vdW-DF-cx predicts that millerite (nickel monosulfide) in R3m, #160 has a net moment m per formula unit of 0.00 Bohr magnetons.

r2SCAN+U gives SrCa3Cu2O6 in Cm a net moment m per formula unit of 0.00 Bohr magnetons.

r2SCAN+rVV10 predicts that K2MnZr2S6 in C2/m, #12 has a net moment m per formula unit of 0.00 Bohr magnetons.

WC gives Fe2PtCo in Cmmm, #65 (remark: another spin order may be lower) a net moment m per formula unit of 7.32 Bohr magnetons.

r2SCAN predicts that MgZn2O3 in Immm, #71 has a net moment m per formula unit of 0.00 Bohr magnetons.

r2SCAN predicts that Gd3Ru2In4 in P-6, #174 (remark: the magnetic order is undecided) has a net moment m per formula unit of 22.52 Bohr magnetons.

r2SCAN gives Li4YCuSn2 in R3m, #160 a net moment m per formula unit of 0.00 Bohr magnetons.

r2SCAN predicts that Sc8Ti9InB36 in R-3m, #166 has a net moment m per formula unit of 0.00 Bohr magnetons.

r2SCAN gives Rb2FeF5 in P4/mmm, #123 a net moment m per formula unit of 0.00 Bohr magnetons.

r2SCANh predicts that TlBaO2Br in P4mm, #99 has a net moment m per formula unit of 0.00 Bohr magnetons.

r2SCAN gives RbBaSb in Pnma a net moment m per formula unit of 0.00 Bohr magnetons.

PW91 gives TiCrSb2 in P-3m1, #164 (remark: another spin order may be lower) a net moment m per formula unit of 2.04 Bohr magnetons.

r2SCAN+rVV10 gives PdTe5 in P2/m, #10 a net moment m per formula unit of 0.00 Bohr magnetons.

TM gives SnTaVS6 in P312, #149 (remark: another spin order may be lower) a net moment m per formula unit of 1.24 Bohr magnetons.

HSE06 gives Mg5NiO6 in C2/m (remark: other calculations of this phase find no net moment) a net moment m per formula unit of 2.00 Bohr magnetons.

r2SCAN predicts that manganese bismuth in P4/nmm, #129 has a net moment m per formula unit of 4.0 Bohr magnetons.

r2SCAN+U predicts that titanium oxydifluoride in I4_122, #98 has a net moment m per formula unit of 0.00 Bohr magnetons.

r2SCAN+rVV10 predicts that TiNb2 in Fmmm has a net moment m per formula unit of 0.00 Bohr magnetons.

r2SCAN gives NaFePd6 in Fm-3m, #225 a net moment m per formula unit of 5.15 Bohr magnetons.

r2SCAN gives Ba3Al2Ge2 in Immm, #71 a net moment m per formula unit of 0.00 Bohr magnetons.

r2SCAN predicts that HfZr2N4 in Pnma has a net moment m per formula unit of 0.00 Bohr magnetons.

r2SCAN gives La2Co3Si in R-3m a net moment m per formula unit of 0.29 Bohr magnetons.

r2SCAN gives Li2MgHfNb2W3O18 in P1, #1 a net moment m per formula unit of 0.00 Bohr magnetons.

r2SCAN predicts that Cu3GeSe4 in I-42m has a net moment m per formula unit of 0.00 Bohr magnetons.

r2SCAN gives Ti3H4 in Fd-3m, #227 a net moment m per formula unit of 0.00 Bohr magnetons.

HSE06 predicts that NaLiGa2Si4O12 in C2, #5 has a net moment m per formula unit of 0.00 Bohr magnetons.

r2SCAN predicts that NiIrO4 in Cmmm, #65 has a net moment m per formula unit of 0.00 Bohr magnetons.

LDA predicts that Fe3Pt4In in Pmmm, #47 (remark: another spin order may be lower) has a net moment m per formula unit of 9.66 Bohr magnetons.

HSE06 gives AgCu2SbS4 in I-42m, #121 a net moment m per formula unit of 0.00 Bohr magnetons.

r2SCAN predicts that TiNb2Au in Ama2, #40 has a net moment m per formula unit of 0.00 Bohr magnetons.

PBE gives LaY2In3 in P-3m1, #164 a net moment m per formula unit of 0.00 Bohr magnetons.

r2SCAN+U predicts that TaVO4 in I41md has a net moment m per formula unit of 2.00 Bohr magnetons.